First-principles data

Formula	Symmetry	Theory	Remark	Energy difference ΔE with respect to the P63mc phase [meV/atom]
indium selenide bromide	P2$_{1}$/m, No. 11	SCAN	doubtful: it includes the strain energy of another functional's geometry	9.47